DFT results

- Ni2TiSn(110) surface (space group Fm-3m, cubic): PET-MAD, on structures that it relaxed and DFT didn't (remark: on (110), with the saddle 0.48 eV below the gas) H2O dissociation barrier starting from the gas-phase molecule, with energies and relaxed structures from a machine-learned interatomic potential 0.00 eV